PBE+U gives triclinic MnV₂O₅ in P-1, triclinic a unit-cell volume (16 atoms) of 203.5 Å³ and a volume per atom of 12.72 Å³.
rVV10 gives tetragonal MgGeO₂ in P4/nmm, tetragonal a unit-cell volume of 125.4 Å³, a number of formula units Z of 2 and a volume per atom of 15.68 Å³.
r²SCAN+rVV10 gives tetragonal RbInBi in P4/nmm, tetragonal a unit-cell volume (6 atoms) of 236.8 Å³.
r2SCAN meta-GGA gives orthorhombic RuAl₆ in Cmcm, orthorhombic a unit-cell volume (28 atoms) of 434.3 Å³.
PET-OMat-S (machine-learned potential) gives hexagonal tungsten mononitride in P-62m, hexagonal a unit-cell volume of 65.83 Å³ and a number of formula units Z of 3.
r²SCAN+rVV10 predicts that hexagonal Ag₅In in P-62m, hexagonal has a unit-cell volume (6 atoms) of 105.5 Å³.
HSE06+D3 gives rhombohedral AgAsSe₂ in R-3m, rhombohedral a unit-cell volume (hexagonal axes, 12 atoms) of 244.0 Å³.
DFT (PBEsol) predicts that layered LiMoO2 in R-3m has a unit-cell volume (hexagonal axes) of 105.8 Å³ and a number of formula units Z of 3.
rVV10 predicts that trigonal As₅SbSe₂Te₇ in P3m1, trigonal has a unit-cell volume of 434.9 Å³, a number of atoms in the cell of 15 and a volume per atom of 28.99 Å³.
r²SCAN+rVV10 gives orthorhombic BaCo₂Se₃ in Cmcm, orthorhombic a unit-cell volume of 583.9 Å³ and a number of atoms in the cell of 24.
HISS gives cubic Pt₃Si in Pm-3m, cubic a unit-cell volume (4 atoms) of 57.33 Å³ and a volume per atom of 14.33 Å³.
DFT (PBEsol) predicts that Fe3Ni3Se4 in Cm has a unit-cell volume of 314.2 Å³ and a number of atoms in the cell of 20.
r2SCAN meta-GGA predicts that cubic Cu₄Pd₁₂Se₃S₄ in I-43m, cubic has a unit-cell volume of 724.5 Å³ and a number of atoms in the cell of 46.
PET-MAD-S 1.6 (machine-learned potential) predicts that monoclinic Sr₄Cu₄Si₃Ge₅ in Cm, monoclinic has a unit-cell volume of 641.8 Å³, a number of atoms in the cell of 32 and a volume per atom of 20.06 Å³.
r²SCAN+D3(BJ) gives trigonal Hf₂TiSe₆ in P-3m1, trigonal a unit-cell volume (Z = 1) of 217.2 Å³.
DFT (PBEsol) predicts that orthorhombic W₂Ru₂Cu₃Ni in Pmmm, orthorhombic has a unit-cell volume of 102.7 Å³ and a number of atoms in the cell of 8.
DFT (PBE) predicts that trigonal NbCrCN in P3m1, trigonal has a unit-cell volume of 39.26 Å³, a number of atoms in the cell of 4 and a volume per atom of 9.816 Å³.
r2SCAN meta-GGA predicts that orthorhombic Hf₂AlSi in Amm2, orthorhombic has a unit-cell volume of 143.8 Å³ and a number of formula units Z of 2.
PBE+D3(BJ) predicts that ice VIII (dihydrogen monoxide) in I4₁/amd, tetragonal has a unit-cell volume of 149.5 Å³ and a number of atoms in the cell of 24.
r²SCAN+U predicts that monoclinic Ra₂MnSiO₆ in P2₁, monoclinic has a unit-cell volume (20 atoms) of 310.4 Å³.
DFT (PBEsol) gives rhombohedral ScAuTe₂ in R3m, rhombohedral a unit-cell volume (hexagonal axes, 12 atoms) of 337.7 Å³.
DFT-LDA gives monoclinic PSeCl in P2₁/m, monoclinic a unit-cell volume of 126.3 Å³ and a number of formula units Z of 2.
r²SCAN+rVV10 predicts that 1T-iron dichloride has a unit-cell volume (3 atoms) of 63.15 Å³ and a volume per atom of 21.05 Å³.
r2SCAN meta-GGA predicts that hexagonal Ba₄Cd₃O₄S₃ in P6₃mc, hexagonal has a unit-cell volume of 678.4 Å³, a number of formula units Z of 2 and a volume per atom of 24.23 Å³.